Calculated properties

formula; space group; functional; result
AlBi2O6Ru; R-3, No. 148; GGA-PBEsol; "unit-cell volume (hexagonal axes) 344.2 Å³; number of atoms in the cell 30; volume per atom 11.47 Å³"
AgMo3; Pm-3n, No. 223; WC; volume of the unit cell (Z = 2) 125.3 Å³
vacancy-ordered double perovskite Cs2PbCl6; Fm-3m; LAK; "volume of the unit cell 1141 Å³; number of atoms in the cell 36"
Ca2CoPt3; C2/m, No. 12; HSE; "conventional cell volume (Z = 2) 220.1 Å³; volume per atom 18.34 Å³"
Mg6NZn2; Fm-3m, No. 225; r²SCAN-L; "cell volume (Z = 4) 612.2 Å³; volume per atom 17.01 Å³"
L12-ordered CrPt3; -; HSE; cell volume (Z = 1) 59.17 Å³
MoO6Zr2; P-1, No. 2; HSE; "unit cell volume 100.8 Å³; number of formula units Z 1"
PtCl3I; C2/m; r²SCAN+D3(BJ); "unit-cell volume (20 atoms) 503.0 Å³; volume per atom 25.15 Å³"
HgK2Se2; C2/m, No. 12; optPBE-vdW; "unit cell volume 376.4 Å³; number of atoms in the cell 10"
SnAsS3; R-3; rVV10; "unit cell volume (hexagonal axes) 778.5 Å³; number of formula units Z 6"
CoNi2Pd2; I4/mmm, No. 139; optPBE-vdW; "conventional cell volume 128.9 Å³; number of atoms in the cell 10"
C4Fe3O12Sr; R3, No. 146; r²SCAN+U; unit cell volume (hexagonal axes, Z = 3) 655.2 Å³
As4Bi2Cs3Rh6; I4/mmm, No. 139; r²SCAN; unit-cell volume (Z = 2) 772.8 Å³
K2Na2S4Th; C2/m, No. 12; r²SCAN+D4+SOC; cell volume V (18 atoms) 534.7 Å³
As2LaTi; Pnma, No. 62; r²SCAN+rVV10; unit-cell volume (16 atoms) 367.2 Å³
UReB4; Cmmm; r²SCAN; cell volume (24 atoms) 247.4 Å³